According to r2SCAN+rVV10, Co2I3Cl [#4] has a total magnetic moment per atom of 0.0 Bohr magnetons per atom.

At the r²SCAN level, Nb2ZnSi [#140] shows a total magnetic moment per atom of 0.0 Bohr magnetons per atom.

At the PBE+U level, Tl2NiMnCl6 [P4/mmm] shows a total magnetic moment per atom of 0.0 Bohr magnetons per atom.

According to optB86b-vdW, As2PTe3I3 [#157] has a total magnetic moment per atom of 0.0 Bohr magnetons per atom.

According to HSE06+D3, SnS2 [R-3m] has a total magnetic moment per atom of 0.0 Bohr magnetons per atom.

According to r²SCAN, Mn3Pt [#115] has a total magnetic moment per atom of 0.0 Bohr magnetons per atom.

At the PBEsol level, NaCa3N [#156] shows a total magnetic moment per atom of 0.0 Bohr magnetons per atom.

According to r²SCAN, Hf3ZnB4 [P-6m2] has a total magnetic moment per atom of 0.0 Bohr magnetons per atom.

At the r2SCAN+U level, CuCo4O5 [#12] shows a total magnetic moment per atom of 0.0 Bohr magnetons per atom.

At the r²SCAN level, LiMgF3 [#148] shows a total magnetic moment per atom of 0.0 Bohr magnetons per atom.

According to r²SCAN, LiMoBeB3 [P3m1] has a total magnetic moment per atom of 0.0 Bohr magnetons per atom.

At the vdW-DF3-opt2 level, K2NaInP2 [#72] shows a total magnetic moment per atom of 0.0 Bohr magnetons per atom.

According to r²SCAN, KCuPdO2 [#74] has a total magnetic moment per atom of 0.0 Bohr magnetons per atom.

According to PBEsol, UON [#166] has a total magnetic moment per atom of 0.3 Bohr magnetons per atom.

According to PBE, LaSeCl [P-62m] has a total magnetic moment per atom of 0.0 Bohr magnetons per atom.

At the PBE0 level, lithium magnesium borate (LiMgBO3) [#15] shows a total magnetic moment per atom of 0.0 Bohr magnetons per atom.